First-principles data

Task: estimate the DFT-r2SCAN result for the (010) surface of Ba3Nb16O23 (space group Cmmm).
Answer: surface energy 0.83 J/m2

Q: What does DFT-r2SCAN give for the (10-12) surface of Ti8Al4CN3 (space group P-3m1)?
A: The surface energy is 2.09 J/m2.

Task: estimate the DFT-r2SCAN result for the (111) surface of Rh2HfSi (space group Fm-3m) (remark: perhaps lowered by a distortion).
Answer: surface energy 1.41 J/m2

Q: What does r2SCAN+rVV10 give for the (10-10) facet of K5PS (space group P63/mmc)?
A: The surface energy is 0.24 J/m2.

Task: estimate the DFT-r2SCAN result for the (011) surface of MnP-type NiSi (space group Pnma) (no spin).
Answer: surface energy 1.73 J/m2

Task: estimate the r2SCAN+rVV10 result for the (01-11) facet of alpha-quartz-type BeF2.
Answer: surface energy 0.94 J/m2

Q: What does r2SCAN+U give for the (001) facet of trirutile NiO6Ta2 (terminated by half a plane of NiO2 over TaO2)?
A: The surface energy is 1.52 J/m2.

Task: estimate the r2SCAN+rVV10 result for the (110) surface of Cs4CdPdTe4 (space group Ibam).
Answer: surface energy 0.28 J/m2

Q: What does DFT-r2SCAN give for the (110) surface of IrVO5 (space group C2/c) (ending in half a plane of O over V, O, half a plane of O and O)?
A: The surface energy is 0.86 J/m2.

Task: estimate the r2SCAN+rVV10 result for the (21-31) facet of Ga8Ge15Sr4 (space group R3) (remark: perhaps lowered by a distortion).
Answer: surface energy 0.98 J/m2

Task: estimate the SevenNet-0+D3(BJ) (machine-learned potential) result for the (100) surface of SrMgGe (space group Pnma) (11.6 Å film).
Answer: surface energy 0.96 J/m2

Task: estimate the r2SCAN+rVV10 result for the (110) surface of In2SbAs (space group I-42d) (ending in In over SbAs).
Answer: surface energy 0.61 J/m2

Q: What does MEAM (force field) give for the (11-20) facet of Fe4Mn3 (space group R3m) (4.9 Å slab) (remark: not the ground state)?
A: The surface energy is 1.93 J/m2.

Task: estimate the DFT-r2SCAN result for the (001) facet of C3N4Zr8 (space group C2/m).
Answer: surface energy 1.66 J/m2

Task: estimate the DFT-r2SCAN result for the (10-10) surface of Mn2Ni3Ga (space group P63/mmc).
Answer: surface energy 2.02 J/m2

Q: What does r2SCAN+rVV10 give for the (10-10) facet of Al3Pt2 (space group P-3m1)?
A: The surface energy is 1.85 J/m2.